DFT results

Crystal, Symmetry, Method, Result
KBa2Mg2Mn3As5, P4/nmm, r2SCAN+rVV10, unit cell volume (26 atoms) 627.6 Å³
cubic MgIrBi, F-43m, r²SCAN, unit-cell volume 261.6 Å³; number of atoms in the cell 12
hexagonal zinc telluride, P6_3mc, Stillinger-Weber (force field), volume of the unit cell (Z = 2) 113.5 Å³
beta-diniobium nitride, -, LDA, volume of the unit cell 116.9 Å³; number of atoms in the cell 9
hexagonal SrMg3, P6_3/mmc, PBEsol, cell volume 233.1 Å³; number of formula units Z 2; volume per atom 29.14 Å³
PdAu2Zn, P4/mmm, r²SCAN, unit cell volume 63.20 Å³; number of formula units Z 1
HfNb2MoC4, P2/m, r²SCAN, volume of the conventional unit cell 90.19 Å³; number of atoms in the cell 8
monoclinic Li2ThSnSe4, P2/m, r²SCAN, unit-cell volume 200.6 Å³; number of formula units Z 1
tetragonal KMgSb, P4/nmm, LDA, unit cell volume (Z = 2) 177.9 Å³
cubic BaGaH5, F-43m, LDA, cell volume V 309.4 Å³; number of atoms in the cell 28; volume per atom 11.05 Å³
Ti8Fe2InGa5, I4/mmm, r2SCAN+rVV10, unit cell volume 484.4 Å³; number of formula units Z 2; volume per atom 15.14 Å³
tetragonal BHfN2Cl, I-4m2, PBEsol, cell volume (10 atoms) 132.3 Å³
tetragonal SrAuSn3, I4mm, LDA, unit-cell volume 263.0 Å³; number of formula units Z 2
trigonal lanthanum yttrium oxide (LaYO3), P3m1, PBEsol, cell volume V (5 atoms) 73.32 Å³; volume per atom 14.66 Å³
tetragonal BaZrN2, P4/nmm, r²SCAN, unit cell volume 146.2 Å³; number of atoms in the cell 8
orthorhombic Ti5Ru, Cmmm, r2SCAN+SOC, unit-cell volume (Z = 2) 195.0 Å³; volume per atom 16.25 Å³
tetragonal Rb3AuPb4H2, P-4m2, r2SCAN+rVV10, volume of the conventional unit cell 329.5 Å³; number of formula units Z 1; volume per atom 32.95 Å³
InAl3P4, I-42m, PBE+D3(BJ), cell volume 342.3 Å³; number of formula units Z 2; volume per atom 21.39 Å³
Mo3Ir, Pm-3n, MACE-MPA-0 (machine-learned potential), cell volume 121.8 Å³; number of atoms in the cell 8
ScBi3Se4Cl4, Cm, r2SCAN+D3(BJ)-ATM, unit cell volume 697.9 Å³; number of formula units Z 2; volume per atom 29.08 Å³
rock-salt germanium monoselenide, -, TPSS, conventional cell volume 174.5 Å³; number of formula units Z 4
rhombohedral MgPbS2, R-3m, r2SCAN+rVV10, "unit cell volume (hexagonal axes, 12 atoms) 261.3 Å³; volume per atom 21.78 Å³"
trigonal Mg2B, P-3m1, PBEsol, cell volume 94.50 Å³; number of atoms in the cell 6; volume per atom 15.75 Å³
triclinic C9H9NO2, P-1, r2SCAN+rVV10, volume of the unit cell 365.8 Å³; number of atoms in the cell 42